Simulation summary

TcOCl4 (P2_1/c, No. 14)
functional: r2SCAN+rVV10
volume: 23.4 Å³/atom

Pt2Cu4Al9 (P-3m1, No. 164)
functional: r2SCAN
density: 6.489 g/cm³
mean distance to the nearest neighbour: 2.462 Å
lattice constant a: 4.181 Å
lattice constant c: 15.00 Å
mean distance from the Pt site to its 11 nearest neighbours: 2.642 Å